Simulation summary

With r²SCAN, we obtain for Mg6PdO8 [#225] a bulk modulus of 147 GPa.

With r²SCAN, we obtain for CsHSi2O5 [#62] a bulk modulus of 30 GPa.

Calculations on YPdAu2 [Pmmn] with r²SCAN yield a bulk modulus of 126 GPa.

With GGA-PBEsol, we obtain for InGa2BAs4 [#8] a bulk modulus of 73 GPa.